Sc2B (P-6m2) was studied in r²SCAN, where its net magnetization equals 0.06 μB per atom.

GdPdZn (P6̄2m) was studied in r²SCAN, where its net magnetization equals 0.00 μB per atom.

Within r²SCAN, RbK₂NpF₆ (P2₁/c) is found to have a net magnetization of 0.40 μB per atom.

Within r²SCAN, V2Si (I4/mcm) (remark: the magnetic order is undecided) is found to have a net magnetization of 0.20 μB per atom.